formula & symmetry & theory & energy separation ΔE to the next valence band [eV] \\
\hline
Ba2NdSbO6 & R-3 & DFT-r2SCAN & 0.00 \\
Li$_{4}$CaB$_{2}$O$_{6}$ & No. 58 & DFT-r2SCAN & 0.00 \\
Sn$_{2}$TlCs$_{2}$Br$_{7}$ & No. 139 & r²SCAN+rVV10 & 0.26 \\
RbMgInP2 & C2/m & r²SCAN+rVV10 & 0.00 \\